In$_2$Pd$_9$Pa in P4/mmm, No. 123 by Eliashberg theory (on r2SCAN's linear response, with PBEsol's spin-orbit correction) => Sommerfeld coefficient γ (r2SCAN, SOC-corrected where applicable) 7.76 mJ/(mol K²), r2SCAN superconducting critical temperature from the anisotropic Eliashberg equations with any spin–orbit coupling (SOC) correction applied 0.0 K, electron-phonon coupling constant λ 0.12, isotropic Eliashberg T$_{c}$ 0.0 K, r2SCAN λ⟨ω²⟩ with spin-orbit correction where applied 27 meV², logarithmic moment ω$_{log}$ of the Eliashberg spectral function at the r2SCAN level, after any spin-orbit correction 12.9 meV
ZrNbCN in P4/nmm, spin-orbit: if heavy by r2SCAN with the coupling to phonons => Sommerfeld coefficient γ (r2SCAN, SOC-corrected where applicable) 7.27 mJ/(mol K²)
Ni$_{5}$InAl$_{4}$ in P4/mmm by r2SCAN with the coupling to phonons => Sommerfeld coefficient γ (r2SCAN, SOC-corrected where applicable) 13.01 mJ/(mol K²)
Sr$_{2}$CuGeSi$_{2}$ in Fmmm by r2SCAN with the coupling to phonons => Sommerfeld coefficient γ (r2SCAN, SOC-corrected where applicable) 1.94 mJ/(mol K²)